We ran DFT (PBE) on titanium(II) sulfide [R-3m] and found that its volume of the conventional unit cell (hexagonal axes, Z = 9) is 274.3 Å³ and its volume per atom is 15.24 Å³. We ran SevenNet-0 (machine-learned potential) on Cu2Sb-type manganese aluminum germanide and found that its volume of the conventional unit cell (Z = 2) is 90.35 Å³. We ran PET-OMAD-S (machine-learned potential) on TiTaN2 [P-62m] and found that its unit cell volume is 120.6 Å³ and its number of formula units Z is 3. We ran DFT (PBEsol) on SnTiPb2O6 [P4/mmm] and found that its unit cell volume is 128.1 Å³ and its number of atoms in the cell is 10. When SnGe [P4/nmm] is calculated with optB88-vdW, the cell volume V is 101.6 Å³ and the number of formula units Z is 2. When CuKTe [P4/nmm] is calculated with DFT (LDA), the unit-cell volume is 150.0 Å³, the number of atoms in the cell is 6 and the volume per atom is 25.00 Å³. We ran DFT (r2SCAN) on Pb2CGe [R3m] and found that its unit cell volume (hexagonal axes, Z = 3) is 266.5 Å³. We ran DFT (r2SCAN) on Al2Cu2PdFeHf2 [P-4m2] and found that its unit cell volume is 120.1 Å³, its number of formula units Z is 1 and its volume per atom is 15.01 Å³. When GaAlIn6P2Sb6 [Imm2] is calculated with PET-MAD-S 1.6+D3(BJ) (machine-learned potential), the unit cell volume (32 atoms) is 977.2 Å³. We ran PET-OMat-S (machine-learned potential) on NiCo2Si6 [I4/mmm] and found that its volume of the conventional unit cell (Z = 2) is 231.8 Å³. When AlB3N3As [Pmm2] is calculated with PBE+D3(BJ), the unit cell volume is 106.0 Å³ and the number of atoms in the cell is 8. We ran hybrid DFT (HSE06) on Mg4ZnS3Se2 [Cm] and found that its unit cell volume is 469.6 Å³ and its number of formula units Z is 2. We ran DFT (r2SCAN) on strontium orthostannate [Cmce] and found that its volume of the unit cell (28 atoms) is 416.1 Å³. We ran DFT (PBEsol) on CdCaC2O6 [R-3] and found that its conventional cell volume (hexagonal axes) is 355.1 Å³ and its number of atoms in the cell is 30. When MoCrBaTe4 [Pmma] is calculated with DFT (r2SCAN), the unit-cell volume (14 atoms) is 475.3 Å³. When TlCm5Se8 [I-4] is calculated with r2SCAN+rVV10, the cell volume V (28 atoms) is 702.0 Å³ and the volume per atom is 25.07 Å³. We ran PET-MAD-S 1.6 (machine-learned potential) on GeSi3O8 [C2/m] and found that its unit cell volume is 195.8 Å³, its number of formula units Z is 2 and its volume per atom is 8.159 Å³. We ran DFT (LDA) on In4PAs2Sb [P-4m2] and found that its cell volume V (8 atoms) is 223.5 Å³. We ran r2SCAN+D4 on Hg3AsS4Br [P63mc] and found that its cell volume V (Z = 2) is 455.4 Å³ and its volume per atom is 25.30 Å³. When La3As2Te [P-3m1] is calculated with DFT (r2SCAN), the unit cell volume is 187.2 Å³ and the number of formula units Z is 1. When NiMg2LiO4 [P4/mmm] is calculated with r2SCAN+U, the cell volume (8 atoms) is 70.00 Å³. When Sn2Ti [I4/mcm] is calculated with r2SCAN+D3(BJ)-ATM, the volume of the conventional unit cell (12 atoms) is 269.4 Å³ and the volume per atom is 22.45 Å³. When NiRhLaSi2 [P4/nmm] is calculated with MACE-MPA-0 (machine-learned potential), the conventional cell volume is 169.0 Å³, the number of atoms in the cell is 10 and the volume per atom is 16.90 Å³. We ran DFT (LDA) on Pb3Hg2SSe4 [R3m] and found that its cell volume V (hexagonal axes, 30 atoms) is 968.3 Å³. When Nb3Ta6Te2S3 [P21/m] is calculated with DFT (r2SCAN), the unit cell volume is 534.0 Å³, the number of formula units Z is 2 and the volume per atom is 19.07 Å³. We ran DFT (PBEsol) on In2S2Se [Cc] and found that its unit-cell volume is 460.3 Å³ and its number of atoms in the cell is 20. We ran DFT (r2SCAN) on ZnPd2MgSr [I-4m2] and found that its unit cell volume is 207.5 Å³ and its number of formula units Z is 2. We ran r2SCAN+rVV10 on SrNa2SbH [I4/mcm] and found that its unit cell volume (Z = 4) is 477.6 Å³ and its volume per atom is 23.88 Å³. When HfBe4N4 [I4/m] is calculated with DFT (r2SCAN), the cell volume V (Z = 2) is 140.8 Å³ and the volume per atom is 7.820 Å³. We ran r2SCAN+rVV10 on CaAg2SiS4 [I222] and found that its unit cell volume (Z = 2) is 332.6 Å³ and its volume per atom is 20.79 Å³. We ran DFT (PBE) on delta′-dititanium nitride [I41/amd] and found that its unit cell volume (Z = 4) is 153.0 Å³ and its volume per atom is 12.75 Å³. We ran DFT (r2SCAN) on C3H9Br2ITe [C2/c] and found that its cell volume V (128 atoms) is 2141 Å³ and its volume per atom is 16.73 Å³.